At the r2SCAN + spin-orbit coupling level, holes in Y3In3TiS8 (R-3m) (remark: The undoped crystal's own electrons and holes change the coefficient by 10 μV/K or more up to 10¹⁹ per cm³ at 300 K, up to 10¹⁹ at 600 K and up to 10²⁰ at 900 K, and the second set's often at heavier doping and lower temperature too. Those values hang on the gap, and on giving electrons and holes the same relaxation time. r2SCAN usually makes a gap too narrow. HSE06 gives these bands a gap of 0.30 eV) shows a S at carrier concentration 1e+18 cm⁻³ and T = 600 K of 66 uV/K, a S at carrier concentration 1e+19 cm⁻³ and T = 600 K of 79 uV/K and a S at carrier concentration 1e+20 cm⁻³ and T = 600 K of 90 uV/K.
According to DFT (r2SCAN), RhPt2Cu (I4/mmm) has an ε″ (interband, 3 eV) of 14 and an ε″ (interband, 5 eV) of 5.2.